First-principles data

| Compound | Symmetry | Case | Method | Remark | Result |
|---|---|---|---|---|---|
| Ti₃GaC (titanium gallium carbide) | Cmcm | - | GGA-PBEsol | - | magnetic moment per atom 0.0 μB per atom |
| Y-Ni-Zn compound YNiZn₂ | Cmcm | - | r²SCAN | - | Y 4d contribution to N(EF) in states per eV per Y atom 0.90; Ni 3d contribution to N(EF) in states per eV per Ni atom 0.47; Zn 3d contribution to N(EF) in states per eV per Zn atom 0.011 |
| tantalum(V) nitride (011)/molybdenum(110) interface | - | - | r2SCAN+rVV10 | - | interlayer distance at the interface 1.14 Å |
| K2NaHoCl6 | P21/c | - | r2SCAN+rVV10 | - | magnitude of the Na quadrupole coupling constant 0.400 MHz; highest zero-field quadrupole resonance frequency of the Na nuclei 0.229 MHz |
| SrWO4 | P4/nbm | O vacancy, in the growth that favours it most | r2SCAN with HSE06 band edges | - | formation energy at the VBM for charge state +2 -4.23 eV; formation energy at the VBM for charge state +1 -1.40 eV; formation energy at the VBM for charge state 0 2.17 eV; formation energy at the VBM for charge state -1 7.35 eV |
| InAl2Cl7 | C2 | - | HSE | - | theoretical direct band gap 5.19 eV; theoretical SOC-corrected band gap 5.00 eV |
| Ca₂InTaO₆ (calcium indium tantalum oxide) | C2/m | - | r²SCAN | - | conduction-band effective mass 0.66 m_0 |
| CsMg₄Mn₆O₁₅ (cesium magnesium manganese oxide) | Im-3m | - | r2SCAN + SOC | - | Mn orbital moment for magnetization along the a axis -0.013 μ_B |
| Cu₃PSSe₃ | Cm | (0 1 0)-oriented surface, CuSe termination above CuSe, from the bulk band edges | HSE | - | surface electron affinity χ 4.8 eV |
| Y-Au compound Y₃Au₂ | Cmmm | fixed Y₃Cu₂ cell | r²SCAN | - | avg. NN distance rNN 2.846 Å; Au-site bond length averaged over the 9 nearest neighbours 2.931 Å |
| Cl₂Pb₂S₂Sn | C2/m | - | r2SCAN+rVV10 | - | ΔE_hull 116 meV/atom; cohesive energy 3.49 eV atom⁻¹; density ρ 5.46 g/cc; ΔEf with SOC -0.789 eV atom⁻¹ |
| AgInS₄Te | Imma | - | r2SCAN + SOC | The undoped crystal's own electrons and holes change the coefficient by 10 μV/K or more up to 10¹⁸ per cm³ at 600 K and up to 10¹⁹ at 900 K, and the second set's often at heavier doping and lower temperature too. Those values, of which some even have their sign reversed, hang on the gap, and on giving electrons and holes the same relaxation time. r2SCAN usually makes a gap too narrow. HSE06 gives these bands a gap of 1.16 eV | Seebeck coefficient Sa of the undoped material at 600 K -413 μV K⁻¹; Seebeck coefficient Sa of the undoped material at 900 K -261 μV K⁻¹; intrinsic Sbb(600 K) -504 μV K⁻¹; intrinsic Sbb(900 K) -374 μV K⁻¹; Seebeck coefficient along c at zero doping and T = 600 K -479 μV K⁻¹; Seebeck coefficient along c at zero doping and T = 900 K -288 μV K⁻¹ |
| Ca-Co compound CaCo₂ | Fd-3m | - | HSE | - | theoretical bandgap energy 0.0 eV |
| HoHg | Pm-3m | (110) surface, ending in HoHg over HoHg | r²SCAN | - | work function φ 3.7 eV |
| Y-Ti-Cu compound Y₂TiCu₆ | P6/mmm | - | PBEsol+DMFT | - | max. long-lived d moment (PM state) 0.499 μ_B; largest instantaneous d-shell magnetic moment 1.728 μ_B; quasiparticle mass enhancement 1/Z 1.174 |
| Al₇₅W₂₅ metallic glass (at.%) | - | - | r²SCAN | a learned potential made the glass; some cells are partly ordered; this method failed its lab check | total thermal conductivity at 100 K 1.22 W/(m·K); total thermal conductivity at 150 K 1.74 W/(m·K); total thermal conductivity at 200 K 2.23 W/(m·K); total thermal conductivity at 250 K 2.71 W/(m·K); total thermal conductivity at 400 K 4.18 W/(m·K); total thermal conductivity at 500 K 5.16 W/(m·K) |
| Ba-Ag-Au compound BaAgAu₁₀ | Pmmm | - | r²SCAN | - | absorption cross section per unit volume of a small sphere in water from 400 to 700 nm 24 μm²/μm³; absorption cross section per unit volume of a small sphere in water from 700 to 1350 nm 6.9 μm²/μm³ |
| BMg₃N₃ | P6₃/mmc | under biaxial strain of -1.5% in the (0001) plane | rVV10 | - | strain energy per atom 3.913 meV/atom; direction-averaged in-plane stress σip (positive for tension) -3.402 GPa |
| Ca₃AuIn₃Si₂ (calcium gold indium silicide) | P-62m | - | r²SCAN | - | bulk modulus B0 61 GPa |
| Ti-Pt-Cu-Zn compound TiPtCu₂Zn | P2₁/m | - | r²SCAN | - | ε1 at 633 nm 0.22; optical dielectric constant (imaginary part, 633 nm) 25 |
| Mg9Ge5 | R-3 | - | r²SCAN | - | C15 -0.8 GPa |
| Sc3As | Pnma | - | r²SCAN | - | R at λ = 450 nm 35 %; R at λ = 550 nm 43 %; R at λ = 633 nm 49 %; R at λ = 650 nm 48 % |
| S₃SbSc | P2₁/m | - | r2SCAN + SOC | The undoped crystal's own electrons and holes change the coefficient by 10 μV/K or more up to 10¹⁸ per cm³ at 900 K, and the second set's often at heavier doping and lower temperature too. Those values hang on the gap, and on giving electrons and holes the same relaxation time. r2SCAN usually makes a gap too narrow. HSE06 gives these bands a gap of 1.31 eV | Seebeck coefficient at zero doping and T = 600 K 125 μV K⁻¹; Seebeck coefficient at zero doping and T = 900 K 96 μV K⁻¹ |
| PbZrBr₆ (lead zirconium bromide) | C2/m | - | r2SCAN+rVV10 | - | conduction-band effective mass 2.00 m_0 |